Compound & Functional & Remark & Result & measured \\
\hline
I-42d CdSiAs2(110) on P-4m2 InGaP2(100) [zincblende (110)] & r2SCAN+rVV10 & - & work of separation W$_{sep}$ 1.61 J m⁻²; d$_{min}$ across the interface 2.29 Å; interface dipole -0.27 eV & - \\
cubic CoSi (100)/antifluorite Rh$_2$P (100) & r2SCAN+rVV10 & - & ideal work of separation 4.29 J m⁻²; minimum atom–atom distance between film and substrate 2.25 Å; CPD -0.03 eV & - \\
cubic KBr (100)/tetragonal K$_2$PdCl$_4$ (001) & r2SCAN+rVV10 & - & ideal work of separation 0.225 J m⁻²; minimum atom–atom distance between film and substrate 3.20 Å; interface dipole 1.21 eV & - \\
Fm-3m SrS(100) on Fm-3m ZrO2(111) & r2SCAN+rVV10 & - & ideal work of separation 0.636 J m⁻²; minimum atom–atom distance between film and substrate 2.51 Å; interface dipole -0.994 eV & - \\
orthorhombic InSbS$_3$ (001)/tetragonal InGaSb$_2$ (100) [zincblende (110)] & r2SCAN+rVV10 & - & ideal work of separation 0.213 J m⁻²; minimum atom–atom distance between film and substrate 2.94 Å; interface dipole 0.278 eV & - \\
P63/mmc Mg(0001) on I-42m Cu2CdGeSe4(001) & r2SCAN+rVV10 & this method failed a lab check: work of separation & ideal work of separation 1.05 J m⁻² & - \\
monoclinic BaBiO$_3$ (010)/TiO$_2$ (110) (P4$_2$/mnm) & r2SCAN+rVV10 & - & ideal work of separation 1.70 J m⁻²; minimum atom–atom distance between film and substrate 1.79 Å; interface dipole -1.45 eV & - \\
Fm-3m PbSe(100) on P42/mnm SnO2(100), fit 2 & r2SCAN+rVV10 & - & ideal work of separation 0.423 J m⁻²; minimum atom–atom distance between film and substrate 2.65 Å; interface dipole -1.13 eV & - \\
fcc Ag (100)/orthorhombic FeAl$_3$Si$_2$ (001) & r2SCAN+rVV10 & - & ideal work of separation 2.32 J m⁻²; minimum atom–atom distance between film and substrate 2.48 Å; CPD -0.416 eV & - \\
cubic NaCl (110)/orthorhombic Sb$_2$Se$_3$ (101), lattice match 3 & r2SCAN+rVV10 & - & ideal work of separation 0.201 J m⁻²; minimum atom–atom distance between film and substrate 3.18 Å; interface dipole -0.0153 eV & - \\
CsCl-type LiTl (111)/hexagonal K$_3$Bi (10$\bar{1}$0) & r2SCAN+rVV10 & this method failed a lab check: work of separation & ideal work of separation 0.63 J m⁻² & - \\
1T'-MoTe$_2$ (001)/SnSe (100) (Pnma) & r2SCAN+rVV10 & this method failed a lab check: work of separation & ideal work of separation 0.378 J m⁻² & - \\
hexagonal Zr (0001)/B2 HoRh (111), lattice match 2 & r2SCAN+rVV10 & - & ideal work of separation 3.67 J m⁻²; minimum atom–atom distance between film and substrate 2.52 Å; CPD 0.414 eV & - \\
hexagonal ScB$_2$ (10$\bar{1}$1)/hexagonal C (0001) & r2SCAN+rVV10 & - & ideal work of separation 0.47 J m⁻²; minimum atom–atom distance between film and substrate 2.93 Å; CPD -0.51 eV & - \\
monoclinic Al$_2$O$_3$ (100)/orthorhombic SrSnO$_3$ (010) & r2SCAN+rVV10 & - & ideal work of separation 2.20 J m⁻²; minimum atom–atom distance between film and substrate 1.90 Å; interface dipole 0.672 eV & - \\
rhombohedral PdCoO$_2$ (01$\bar{1}$2)/tetragonal AlInAs$_2$ (100) [zincblende (110)] & r2SCAN+rVV10 & this method failed a lab check: work of separation & ideal work of separation 1.84 J m⁻² & - \\
cubic Rb$_2$Se (110)/hexagonal ZnO (11$\bar{2}$0) & r2SCAN+rVV10 & - & ideal work of separation 0.798 J m⁻²; minimum atom–atom distance between film and substrate 2.39 Å; interface dipole -1.31 eV & - \\
cubic Cu$_3$Au (111)/fcc Au (111) & r2SCAN+rVV10 & - & ideal work of separation 2.57 J m⁻²; minimum atom–atom distance between film and substrate 2.68 Å; CPD -0.0915 eV & - \\
cubic Sc$_3$InN (111)/rhombohedral RbDyO$_2$ (0001), lattice match 2 & r2SCAN+rVV10 & this method failed a lab check: work of separation & ideal work of separation 0.440 J m⁻² & - \\
Cu (111) on top of polar orthorhombic hafnia-structured ZrO$_2$ (110) & r2SCAN+rVV10 & this method failed a lab check: a work of adhesion's change between two substrates & ideal work of separation 1.31 J m⁻²; work of adhesion (lesser of the work of separation and twice the metal surface energy) 1.31 J m⁻²; contact angle (CA) 107 ° & Cu on ZrO2: work of adhesion 0.65 J/m² (liquid metal) \\
TaN (10$\bar{1}$1) (P$\bar{6}$m2)/orthorhombic MoP$_2$ (111), lattice match 2 & r2SCAN+rVV10 & - & ideal work of separation 3.82 J m⁻²; minimum atom–atom distance between film and substrate 2.49 Å; CPD -0.653 eV & - \\
F-43m InAs(111)A on R-3m KErTe2(0001), fit 2 & r2SCAN+rVV10 & - & ideal work of separation 0.535 J m⁻²; minimum atom–atom distance between film and substrate 3.09 Å; interface dipole 2.76 eV & - \\
P6/mmm BaAg5(0001) on P-4m2 InGaAs2(100) [zincblende (110)] & r2SCAN+rVV10 & this method failed a lab check: work of separation & ideal work of separation 1.22 J m⁻² & - \\
cubic Ir (100)/tetragonal Ba$_2$HfS$_4$ (101) & r2SCAN+rVV10 & this method failed a lab check: work of separation & ideal work of separation 2.39 J m⁻² & - \\